Crystal & Symmetry & Method & Remark & Formation enthalpy [eV/atom] \\
\hline
NiAg₆Zn & P4/mmm, #123 & mBEEF & doubtful: it includes the strain energy of another functional's geometry & 0.10 \\
Mg₃Ni₃MnO₈ & R-3m, #166 & r2SCAN+U & - & -2.11 \\
chalcopyrite AgAlS₂ & - & r2SCANh & - & -0.95 \\
SrTa₂O₆ & P-31m, #162 & LDA & - & -3.34 \\